Simulation summary

crystal & symmetry & system & theory & remark & result \\
\hline
orthorhombic Co4Ni3Pt & #51 & - & DFT (r2SCAN) & - & atomic volume 11 Å³ per atom \\
orthorhombic In13Bi3 & #38 & - & DFT (r2SCAN) & - & In 5s electron count per atom (filled states) 1.4; occupied In 5s band center relative to the Fermi level -4.48 eV; In 5p electron count per atom (filled states) 1.6; occupied In 5p band center relative to the Fermi level -3.56 eV; Bi 6s electron count per atom (filled states) 1.8; occupied Bi 6s band center relative to the Fermi level -10.65 eV \\
cubic NbCu3Po4 & #215 & (111) surface plane & r2SCAN+rVV10 & may be polar & E_surf 0.7 J m-2 \\
monoclinic Bi3TiSbO9 & #4 & - & DFT (r2SCAN) & - & V_zz(Ti) 1.85 ×10²¹ V/m²; η of the EFG at Ti 0.69; absolute value of eQV_zz/h at the titanium nucleus 11.0 MHz; highest Ti NQR frequency 2.25 MHz; V_zz(Sb) -8.28 ×10²¹ V/m²; η of the EFG at Sb 0.38 \\
rhombohedral Rb6IF12 & #148 & - & DFT (r2SCAN) & - & distance to the convex hull 112 meV per atom; cohesive energy 3.18 eV atom⁻¹; theoretical density 3.07 g/cm^3; DFT+SOC formation energy -2.315 eV atom⁻¹ \\
rhombohedral LiMgTeI & #160 & - & DFT (PBEsol) & - & G_H 7.69 GPa; isotropic Young's modulus in the Voigt–Reuss–Hill (VRH) scheme 20.82 GPa; elastic constant C11 39.66 GPa; elastic constant C12 20.56 GPa; elastic constant C13 15.34 GPa \\
monoclinic Li2CuHgF6 & #14 & - & r2SCAN+U & - & distance to the convex hull 46 meV per atom; theoretical density 5.67 g/cm^3; DFT+SOC formation energy -2.274 eV atom⁻¹ \\
tetragonal ThGeO4 & #88 & (112) surface plane & DFT (r2SCAN) & - & E_surf 1.2 J m-2 \\
monoclinic SrMg9Ag3 & #12 & - & DFT (r2SCAN) & - & R at λ = 450 nm 74 %; R at λ = 550 nm 77 %; R at λ = 633 nm 77 %; R at λ = 650 nm 77 % \\
hexagonal Rb2Na3CuAs2 & #194 & - & r2SCAN + SOC & - & valence-band spin splitting 0.00 meV; valence-band spin-splitting strength α_v 0.00 eV Å; magnitude of the conduction-band spin splitting 0.00 meV; CB spin-splitting coefficient α 0.00 eV Å \\
monoclinic Cu2SnTe2 & #15 & - & r2SCAN+rVV10 shifted to the HSE06 gap & - & theoretical optical absorption onset relative to E_g 0.23 eV; E_onset (direct absorption, α = 10/μm) 0.91 eV; ideal solar cell efficiency η (thickness L = 0.5 μm, direct absorption) 7.9 % \\
monoclinic Hf4ZrC2N3 & #12 & (100) surface plane, 4.7 Å thick & DFT (r2SCAN) & - & theoretical band gap 0.0 eV \\